Formula  Symmetry  System  Functional  Remark  Result
Ni2Au3Zn4  C2/m  -  DFT-r2SCAN  -  interband ε2 (0.5 eV) 38; interband ε2 (0.75 eV) 25; interband ε2 (1 eV) 20; interband ε2 (1.25 eV) 22; interband ε2 (1.5 eV) 23; interband ε2 (2 eV) 15
In2Ga2BAs5  R3m  -  DFT-r2SCAN  -  lattice constant a 4.022 Å; lattice constant c 49.81 Å; density 5.387 g/cm³; mean distance to the nearest neighbour 2.384 Å; shortest distance from As to its first shell of neighbours 2.052 Å; longest distance from As to its first shell of neighbours 2.633 Å
thorium ruthenium phosphide (ThRu2P2)  Pnma, no. 62  -  DFT-r2SCAN  -  electrons per atom (filled shells, Th 6d) 2.9; band centre from the valence band top (filled shells, Th 6d) -3.30 eV; electrons per atom (filled shells, Th 5f) 0.6; band centre from the valence band top (filled shells, Th 5f) -2.22 eV; electrons per atom (filled shells, Ru 4d) 7.3; band centre from the valence band top (filled shells, Ru 4d) -3.11 eV
Sr(HF2)2  Fddd  -  DFT-r2SCAN  -  mean Bader charge (Sr) 1.75 e; mean Bader charge (H) 0.74 e; mean Bader charge (F) -0.81 e
intermetallic Sc2Ni2Al  Immm, no. 71  -  DFT-r2SCAN  -  interband ε2 (0.5 eV) 69; interband ε2 (0.75 eV) 35; interband ε2 (1 eV) 23; interband ε2 (1.25 eV) 22; interband ε2 (1.5 eV) 21; interband ε2 (2 eV) 17
barium palladium tin antimonide (BaPd2SnSb)  P21/m, no. 11  -  DFT-r2SCAN  -  states at the Fermi level 0.51 per eV per atom
CaSnN2  R-3m  -  DFT-r2SCAN  -  highest phonon frequency 621 cm-1; highest longitudinal phonon frequency at gamma 621 cm-1; mean phonon frequency 331 cm-1; Debye temperature of the mean phonon frequency 635 K; widest phonon gap 0 cm-1; zero point energy 61.6 meV/atom
intermetallic Pd2Pt9Cu  P4/mmm, no. 123  -  DFT-r2SCAN  -  net magnetic moment 0.05 μB/atom
RbAgZrCl6  P-31c  -  r²SCAN+rVV10  -  mean Bader basin volume (Rb) 28.9 Å³; mean Bader basin volume (Ag) 19.8 Å³; mean Bader basin volume (Zr) 11.7 Å³; mean Bader basin volume (Cl) 33.7 Å³
B2S6SnTi  R-3, no. 148  +1% (0001) biaxial strain, out-of-plane dimension fixed  DFT-HSE06  -  mean distance to the nearest neighbour 1.991 Å; shortest distance from S to its first shell of neighbours 1.817 Å; longest distance from S to its first shell of neighbours 1.817 Å
cesium uranium niobium oxide (CsUNbO6)  P21/c, no. 14  -  r²SCAN shifted to the HSE06 gap + SOC  -  onset of direct absorption at 1 per μm 3.86 eV; computed onset above band gap 0.10 eV; onset of direct absorption at 10 per μm 4.60 eV; direct absorption at 589 nm 0.00 per μm; efficiency of an ideal solar cell 0.5 μm thick by direct absorption 0.2 %
C3H7NO7Zn  P212121  -  r²SCAN+rVV10  -  field gradient Vzz (N) 8.83 ×10²¹ V/m²; field gradient's asymmetry (N) 0.13; quadrupole coupling size (N) 4.36 MHz; highest NQR line (N) 3.42 MHz; field gradient Vzz (Zn) -1.61 ×10²¹ V/m²; field gradient's asymmetry (Zn) 0.96
CGe5  Fmmm, no. 69  -  DFT-r2SCAN  -  formation energy 0.58 eV/atom
CrO3  Ama2  -  r²SCAN+rVV10 shifted to the HSE06 gap  -  onset of direct absorption at 1 per μm 3.49 eV; computed onset above band gap 0.08 eV; onset of direct absorption at 10 per μm 3.74 eV; direct absorption at 589 nm 0.00 per μm; efficiency of an ideal solar cell 0.5 μm thick by direct absorption 1.3 %
Ti15CrCu8O4  R-3m  -  DFT-r2SCAN  -  bulk modulus 162 GPa
F4Gd3Se2  I4/mmm, no. 139  -  SevenNet-0 (machine-learned potential)  -  elastic constant C44 27.98 GPa; Poisson's ratio (Hill average) 0.265; longitudinal speed of sound in a polycrystal 3.738 km/s; transverse speed of sound in a polycrystal 2.114 km/s; elastic Debye temperature 270.3 K
intermetallic La2ScPd3Al4  P-4m2, no. 115  -  DFT-r2SCAN  -  unscreened plasma energy of free electrons 3.64 eV; least unscreened plasma energy over polarisations 1.77 eV; lowest plasmon 12.94 eV; plasmonic quality −ε1/ε2 at 633 nm 0.53; sunlight absorbed by an opaque piece 38 %; daylight through a 10 nm film 35 %
actinium mercury fluoride (AcHg2F8)  I422, no. 97  -  DFT-r2SCAN  -  sizes of spin moments (with spin-orbit coupling, Hg) 0.16 μB; net spin moment (with spin-orbit coupling) 0.95 μB per formula unit
antifluorite lithium telluride  -  -1.5% (001) biaxial strain  SevenNet-0 (machine-learned potential)  without LO-TO splitting  highest zone-center phonon frequency 248 cm-1
CCrNa2O7P  P21/m, no. 11  -  r²SCAN+U  -  Curie Weiss temperature -8.8 K
Ti2MoSn  Cmcm  -  DFT-r2SCAN  -  colour CIELAB (L*) 78; colour CIELAB (a*) -1; colour CIELAB (b*) 2; colour CIELAB (C*) 2
ordered Ga0.75Al0.25P  I-42m, no. 121  point defect Cr_Ga, Wyck. 2a, frac. coords. 0 0 0, most defect-favoring growth limit  r²SCAN with HSE06 band edges  -  formation energy with Fermi level at valence band top (charge +1) 0.86 eV; formation energy with Fermi level at valence band top (charge 0) 1.50 eV; formation energy with Fermi level at valence band top (charge -1) 2.86 eV; formation energy with Fermi level at valence band top (charge -2) 4.95 eV
palladium aluminum germanide (Pd6Al2Ge)  P42/mnm, no. 136  -  DFT-r2SCAN  -  mean Bader basin volume (Pd) 17.6 Å³; mean Bader basin volume (Al) 6.7 Å³; mean Bader basin volume (Ge) 12.0 Å³
Ca2Cu2Ag  P4/mbm  -  DFT-r2SCAN  -  resistivity times mean free path along worst axis 16.5 ×10⁻¹⁶ Ω m²
molybdenum oxide (Mo3O5)  P-1, no. 2  -  r²SCAN+U  -  computed least direct gap 1.35 eV
Cd2InPaO6  R3  -  DFT-r2SCAN  -  energy above hull 52 meV/atom; cohesive energy 5.09 eV/atom; density 7.96 g/cm³; formation energy with spin-orbit coupling -2.302 eV/atom
intermetallic Mg4Ag3Ga  P4/mmm, no. 123  -  DFT-r2SCAN  -  shear modulus 26.6 GPa; Young's modulus 70.4 GPa; Poisson ratio 0.32; density 5.61 g/cm³; hydrostatic bulk modulus 66.3 GPa; universal anisotropy index 4.2
cesium potassium osmium oxide (Cs3KOs2O8)  P-3m1, no. 164  -  DFT-r2SCAN  -  sizes of spin moments (with spin-orbit coupling, Os) 0.64 μB; sizes of spin moments (with spin-orbit coupling, O) 0.17 μB
Cs2NaFe(CN)6 (cesium sodium hexacyanoferrate(III))  P21/c, no. 14  -  DFT-r2SCAN  -  electrons per atom (filled shells, Cs 5p) 6.0; band centre from the valence band top (filled shells, Cs 5p) -6.95 eV; electrons per atom (filled shells, Fe 3d) 6.6; band centre from the valence band top (filled shells, Fe 3d) -2.22 eV; electrons per atom (filled shells, C 2p) 2.5; band centre from the valence band top (filled shells, C 2p) -3.43 eV
intermetallic Y3Mg3Au2Al  P-62m, no. 189  -  DFT-r2SCAN  -  absorption of a small sphere in water (400 to 700 nm) 21 μm²/μm³; absorption of a small sphere in water (700 to 1350 nm) 4.8 μm²/μm³
intermetallic HfCo2Ir  P4/mmm, no. 123  -  r²SCAN + SOC  -  magnetic anisotropy constant 4.07 MJ/m³; magnetic anisotropy energy 0.71 meV per magnetic atom
silver iridium fluoride (Ag6IrF12)  R-3, no. 148  -  DFT-r2SCAN  may be too low, without LO-TO splitting  highest phonon frequency 554 cm-1